Calculated properties

Crystal & Symmetry & Method & Remark & Result \\
\hline
Zr2BiAs & P6_3/mmc & r2SCAN meta-GGA & - & total magnetic moment 0.00 μB/formula unit \\
Sr2IrSnO6 & P4/mmm & r2SCAN meta-GGA & another spin order may be lower & net moment per formula unit 1.03 μB \\
NaLi2Sr2GaAs2Te2 & P21/c & r2SCAN+rVV10 & - & net moment m per formula unit 0.00 μ_B \\
VReF6 & P4/mmm & r2SCAN+U & - & magnetic moment 0.00 μB/formula unit \\
LuTi2O5Cl & Cm & r2SCAN meta-GGA & - & magnetic moment 0.00 μB per formula unit \\
Sr5Cr2O7 & Immm & r2SCAN meta-GGA & - & net moment 0.00 μB/formula unit \\
LuY2Pd3Bi3 & I-4m2 & r2SCAN+rVV10 & - & net moment per formula unit 0.00 μB \\
sinoite (Si2ON2) & - & r2SCAN meta-GGA & - & total magnetic moment 0.00 μB/formula unit \\
MgTi4N5 & I4/m & r2SCAN meta-GGA & - & total magnetic moment 0.00 μB per formula unit \\
LiBiTi2O6 & R3 & r2SCAN meta-GGA & - & net moment 0.00 μB/formula unit \\
ZrSn(BO3)2 & R-3 & r2SCANh & - & net moment 0.00 μB/formula unit \\
Ho2RuIr3 & P6_3/mmc & r2SCAN meta-GGA & 4f moments left out & magnetic moment 0.00 μB per formula unit \\
Hf2NbB4N & P6_3/mmc & r2SCAN meta-GGA & - & net magnetic moment 0.00 μB/formula unit \\
Tl2HgNpCl8 & P2/m & r2SCAN+rVV10 & - & net moment m per formula unit 3.0 μ_B \\
BaPtGe & P2_13 & r2SCAN meta-GGA & - & total spin moment 0.00 μB per formula unit \\
Ni5Cu & P4/mmm & BEEF-vdW & - & magnetic moment 2.78 μB per formula unit \\
Ti2Rh4GaSb & P4/mmm & r2SCAN meta-GGA & - & net moment 0.00 μB/formula unit \\
SrRhHgH & P-6m2 & DFT (PBEsol) & - & total spin moment per formula unit 0.00 μB \\
Ni3Al & Fm-3m & r2SCAN meta-GGA & - & total magnetic moment 0.00 μB per formula unit \\
Zn2InN & R-3m & r2SCAN meta-GGA & - & net moment 0.00 μB/formula unit \\
Ag6NiRh2Au3 & Cmmm & HSE06 hybrid DFT & another spin order may be lower & magnetic moment per formula unit 2.26 μB \\
CeMg3Al5 & Imma & DFT (PBE) & - & total spin moment 0.00 μB/formula unit \\
K3Sr3OsO8 & R-3m & r2SCAN meta-GGA & - & total spin moment 1.00 μB/formula unit \\
Sr5Ir4As4Br2F4 & P4/nmm & r2SCAN+rVV10 & - & net magnetic moment 0.00 μB per formula unit \\